r2SCAN meta-GGA gives FeIr6Zn (space group P4/mmm) a unit cell volume (Z = 1) of 111.4 Å³.
r2SCAN meta-GGA predicts that La3GeS2 (space group Immm) has a unit cell volume of 330.0 Å³ and a number of formula units Z of 2.
DFT-LDA gives Ni2CuSn (space group F-43m) a unit cell volume of 200.1 Å³, a number of atoms in the cell of 16 and a volume per atom of 12.50 Å³.
r2SCAN+rVV10 gives C7H5O2I (space group P21) a unit cell volume (30 atoms) of 346.2 Å³.
r2SCAN meta-GGA predicts that Hf2RhGa3 (space group P63/mmc) has a unit cell volume (12 atoms) of 201.1 Å³ and a volume per atom of 16.76 Å³.
PBE+D3(BJ) gives LaInTe3 (space group P3m1) a unit cell volume (Z = 1) of 185.3 Å³.
r2SCAN meta-GGA predicts that RbCdAuS2 (space group Pcca) has a unit cell volume of 554.6 Å³, a number of formula units Z of 4 and a volume per atom of 27.73 Å³.
r2SCAN meta-GGA gives CsCl-type IrAl a unit cell volume (2 atoms) of 26.83 Å³.
MACE-MPA-0 (machine-learned potential) gives Al2PSb (space group Pmc21) a unit cell volume of 198.4 Å³ and a number of formula units Z of 2.
PET-OMat-S (machine-learned potential) predicts that TiPN3 (space group Amm2) has a unit cell volume (10 atoms) of 130.0 Å³.
r2SCAN meta-GGA gives CoPd3Ni2Si3 (space group P3m1) a unit cell volume of 126.4 Å³ and a number of formula units Z of 1.
MACE-MPA-0 (machine-learned potential) gives TiNiGe (space group Pnma) a unit cell volume (12 atoms) of 169.4 Å³.
OFR2 gives Ta2SiC (space group P63/mmc) a unit cell volume of 109.3 Å³ and a number of atoms in the cell of 8.
DFT (PBEsol) predicts that NbV2W3Mo6 (space group Cmmm) has a unit cell volume (Z = 2) of 364.8 Å³.
DFT (PBEsol) gives Ta3Ti2WRu6 (space group Imm2) a unit cell volume (Z = 2) of 357.9 Å³ and a volume per atom of 14.91 Å³.
DFT (PBEsol) gives BeCdZn2Se4 (space group Cm) a unit cell volume of 355.2 Å³, a number of formula units Z of 2 and a volume per atom of 22.20 Å³.